Simulation summary

According to DFT (r2SCAN), the 193Ir nuclear gamma resonance (NGR) spectrum of orthorhombic La4Ir2Sb [Cmcm] has an Ir Mössbauer isomer shift with respect to iridium metal of 3.54 mm/s.
At the hybrid DFT (HSE06) level, triclinic C20H26O16Zn2(1-10) surface [P-1] (outermost layer HO (out of CH3O2), subsurface H3O, from the bulk band edges) shows a valence band maximum below the vacuum level of 6.2 eV.